With r2SCAN + SOC, we obtain for Cl2FHK4 [P2/m, #10] a spin-orbit-induced spin splitting in the valence band of 0.00 meV, a valence-band linear Rashba/Dresselhaus spin-splitting coefficient of 0.00 eV Å, a conduction-band spin splitting Δ_c of 0.00 meV and a spin-splitting strength α in the conduction band of 0.00 eV Å. Calculations on AuBiO2 [R-3m, #166] with r2SCAN + SOC yield a spin-orbit-induced spin splitting in the valence band of 0.00 meV, a valence-band linear Rashba/Dresselhaus spin-splitting coefficient of 0.00 eV Å, a conduction-band spin splitting Δ_c of 0.00 meV and a spin-splitting strength α in the conduction band of 0.00 eV Å. With r2SCAN + SOC, we obtain for C6H5O3PSn (tin(II) phenylphosphonate) [Cc, #9] a spin-orbit-induced spin splitting in the valence band of 1 meV and a conduction-band spin splitting Δ_c of 12 meV. Calculations on Pt4Sb4TiZr2 [I-42m, #121] with r2SCAN + SOC yield a spin-orbit-induced spin splitting in the valence band of 0.00 meV, a valence-band linear Rashba/Dresselhaus spin-splitting coefficient of 0.21 eV Å, a conduction-band spin splitting Δ_c of 0.00 meV and a spin-splitting strength α in the conduction band of 0.08 eV Å. Calculations on Fr2KScI6 [Fm-3m] with r2SCAN + SOC yield a spin-orbit-induced spin splitting in the valence band of 0.00 meV, a valence-band linear Rashba/Dresselhaus spin-splitting coefficient of 0.00 eV Å, a conduction-band spin splitting Δ_c of 0.00 meV and a spin-splitting strength α in the conduction band of 0.00 eV Å. Calculations on N2Te3Y4 [P21/c, #14] with r2SCAN + SOC yield a spin-orbit-induced spin splitting in the valence band of 0.00 meV, a valence-band linear Rashba/Dresselhaus spin-splitting coefficient of 0.00 eV Å, a conduction-band spin splitting Δ_c of 0.00 meV and a spin-splitting strength α in the conduction band of 0.00 eV Å. Calculations on AuBO3 [P21/c, #14] with r2SCAN + SOC yield a spin-orbit-induced spin splitting in the valence band of 0.00 meV, a valence-band linear Rashba/Dresselhaus spin-splitting coefficient of 0.00 eV Å, a conduction-band spin splitting Δ_c of 0.00 meV and a spin-splitting strength α in the conduction band of 0.00 eV Å. Calculations on CdF6KRh [Imma, #74] with r2SCAN + SOC yield a spin-orbit-induced spin splitting in the valence band of 0.00 meV, a valence-band linear Rashba/Dresselhaus spin-splitting coefficient of 0.00 eV Å, a conduction-band spin splitting Δ_c of 0.00 meV and a spin-splitting strength α in the conduction band of 0.00 eV Å. With r2SCAN + SOC, we obtain for AlGa2La3O9 [P-3m1, #164] a spin-orbit-induced spin splitting in the valence band of 0.00 meV, a valence-band linear Rashba/Dresselhaus spin-splitting coefficient of 0.00 eV Å, a conduction-band spin splitting Δ_c of 0.00 meV and a spin-splitting strength α in the conduction band of 0.00 eV Å. Calculations on Br2FRb [P4/mmm, #123] with r2SCAN + SOC yield a spin-orbit-induced spin splitting in the valence band of 0.00 meV, a valence-band linear Rashba/Dresselhaus spin-splitting coefficient of 0.00 eV Å, a conduction-band spin splitting Δ_c of 0.00 meV and a spin-splitting strength α in the conduction band of 0.00 eV Å. With r2SCAN + SOC, we obtain for BaHf2O5 [C2/m, #12] a spin-orbit-induced spin splitting in the valence band of 0.00 meV, a valence-band linear Rashba/Dresselhaus spin-splitting coefficient of 0.00 eV Å, a conduction-band spin splitting Δ_c of 0.00 meV and a spin-splitting strength α in the conduction band of 0.00 eV Å. Calculations on PbBrCl (lead chlorobromide) [Pnma, #62] with r2SCAN + SOC yield a spin-orbit-induced spin splitting in the valence band of 0.00 meV, a valence-band linear Rashba/Dresselhaus spin-splitting coefficient of 0.00 eV Å, a conduction-band spin splitting Δ_c of 0.00 meV and a spin-splitting strength α in the conduction band of 0.00 eV Å. With r2SCAN + SOC, we obtain for LuNaPo2 [R-3m, #166] a spin-orbit-induced spin splitting in the valence band of 0.00 meV, a valence-band linear Rashba/Dresselhaus spin-splitting coefficient of 0.00 eV Å, a conduction-band spin splitting Δ_c of 0.00 meV and a spin-splitting strength α in the conduction band of 0.00 eV Å. With r2SCAN + SOC, we obtain for KBCl4 (potassium tetrachloroborate) [P21/m, #11] a spin-orbit-induced spin splitting in the valence band of 0.00 meV, a valence-band linear Rashba/Dresselhaus spin-splitting coefficient of 0.00 eV Å, a conduction-band spin splitting Δ_c of 0.00 meV and a spin-splitting strength α in the conduction band of 0.00 eV Å. With r2SCAN + SOC, we obtain for Al4BaO7 [C2/c, #15] a spin-orbit-induced spin splitting in the valence band of 0.00 meV, a valence-band linear Rashba/Dresselhaus spin-splitting coefficient of 0.00 eV Å, a conduction-band spin splitting Δ_c of 0.00 meV and a spin-splitting strength α in the conduction band of 0.00 eV Å. With r2SCAN + SOC, we obtain for HO8P2RbZn2 [P-1, #2] a spin-orbit-induced spin splitting in the valence band of 0.00 meV, a valence-band linear Rashba/Dresselhaus spin-splitting coefficient of 0.00 eV Å, a conduction-band spin splitting Δ_c of 0.00 meV and a spin-splitting strength α in the conduction band of 0.00 eV Å.